Calculated properties

At the LAK level, Mo₃Al (space group Fm3̄m) shows a cell volume V (Z = 4) of 254.8 Å³.
According to r²SCAN+rVV10, Sr₃Cu₂Zn₂Bi₄ (space group P3̄m1) has a cell volume V of 305.9 Å³ and a number of atoms in the cell of 11.
At the MS2 level, CdMgS₂ (space group P4/mmm) shows a cell volume V of 75.98 Å³ and a number of atoms in the cell of 4.
At the HSE12s+SOC level, BeZnCd₄S₆ (space group Cm) shows a cell volume V (Z = 2) of 531.6 Å³.
According to DFT-r2SCAN, KCuSe (space group P4/nmm) has a cell volume V of 137.0 Å³, a number of formula units Z of 2 and a volume per atom of 22.84 Å³.
According to rev-vdW-DF2, bcc Fe (space group Im-3m) has a cell volume V (2 atoms) of 22.12 Å³.
According to PET-OMat-S (machine-learned potential), VZn₂Al (space group C2/m) has a cell volume V of 113.2 Å³ and a number of atoms in the cell of 8.
According to PET-OMat-S+D3(BJ) (machine-learned potential), Na₃Ag₃Sb₂ (space group R3̄m) has a cell volume V (hexagonal axes, 24 atoms) of 585.6 Å³.
According to DFT (LDA), MgCePt₂P₂ (space group P3̄m1) has a cell volume V of 103.2 Å³, a number of atoms in the cell of 6 and a volume per atom of 17.19 Å³.
At the DFT-r2SCAN level, Rb₂PdAs₂ (space group Cmcm) shows a cell volume V (20 atoms) of 619.0 Å³.
According to DFT-PBE, Sc₂Fe₅CoB₂ (space group P4/mbm) has a cell volume V of 229.0 Å³ and a number of formula units Z of 2.
At the DFT-r2SCAN level, WMo2Cr (space group P4/mmm) shows a cell volume V (4 atoms) of 59.16 Å³.